Calculated properties

We ran r2SCAN+rVV10 on Na8Au2Te5Cl30 (P-1) and found that its cell volume V (Z = 1) is 1197 Å³.